With r2SCAN, we obtain for Sr2Pd(OH)8 (P2_1/c, #14) an electron effective mass at 2° from the normal to the bc plane of 1.4 m₀, an electron mass 2° off the c-axis of 4.9 m₀ and an electron effective mass along b of 25 m₀.
With r2SCAN, we obtain for AuBe5-type ZrNi5 (F-43m) a theoretical density of 8.70 g/cm^3, a ΔE vs. competing phases of 0 meV/atom, a cohesive energy of the solid of 5.13 eV/atom and a N(E_F) of 0.68 per eV per atom.
With r2SCAN, we obtain for ordered Ga0.25Al0.75N (Cm, #8) a κ_L along the highest-κ direction at room temperature (r2SCAN, BTE) of 172.89 W m⁻¹ K⁻¹.
Calculations on PbFe2O4 (Pnma, #62) with r²SCAN+U yield a theoretical density of 7.79 g/cm^3 and a ΔE vs. competing phases of 104 meV/atom.
With r²SCAN+rVV10, we obtain for Na2CeYTe4 (P2/m) a m*_DOS (electrons) of 1.8 m₀, an effective density of states in the conduction band at room temperature of 6.1e+19 cm⁻³, an energy offset of the next same-spin conduction band of 0.01 eV, an effective hole mass for density of states calculations of 27 m₀, a N_v at room temperature of 3.4e+21 cm⁻³ and a VB1–VB2 splitting in the spin channel of the VBM of 0.75 eV.
Calculations on a cubic GeTe(110)/ScAlN2(010) [wurtzite (10-10)] stack with r²SCAN+rVV10 yield an ideal work of separation (W_sep) of 1.59 J m⁻², a d_min (film–substrate) of 1.93 Å and an interface dipole (ID) of 2.31 eV.
With r2SCAN, we obtain for Y8GaP3Se4 (R-3m, #166) a real part of the dielectric constant at a wavelength of 633 nm of 2.6 and an imaginary permittivity ε″ at 633 nm of 4.9.
Calculations on an orthorhombic perovskite BaTiO3(010)/CuAlSe2(110) stack with r²SCAN+rVV10 yield an ideal work of separation (W_sep) of 1.33 J m⁻², a d_min (film–substrate) of 1.77 Å and an interface dipole (ID) of -1.64 eV.
Calculations on GaTi8N4(310) (I4/m, #87) (outermost layer Ti, subsurface Ti) with r2SCAN yield a surface energy γ of 2.07 J m⁻².
With r2SCAN, we obtain for bcc Ba a bulk modulus K of 8 GPa. Experiment gives it a bulk modulus of 10 GPa.
Calculations on a dilute In impurity in HfMn6Sn6 (P6/mmm, #191) with r2SCAN (remark: it replaces Sn) yield an E_sol at the solubility limit of -0.06 eV and a ΔV on adding the solute of 2.8 Å³ per solute atom.
Calculations on Ti4Ge2SnPb (P2/m, #10) with PBEsol yield a lowest optical phonon frequency at Γ (imaginary shown as negative) of 39.67 cm⁻¹.